Computed values

SevenNet-l3i5 (machine-learned potential) run on tetragonal Sn4AgAu (space group I-4m2) finished: unit cell volume (Z = 2) = 303.3 Å³
DFT-r2SCAN run on monoclinic Cr6C (space group P2_1/m) finished: unit cell volume (Z = 8) = 690.5 Å³
DFT-PBEsol run on orthorhombic Al2InScN4 (space group Cmmm) finished: unit cell volume = 165.4 Å³, number of formula units Z = 2
optB86b-vdW run on WAl2 (space group Cmcm) finished: unit cell volume = 181.3 Å³, number of formula units Z = 4, volume per atom = 15.11 Å³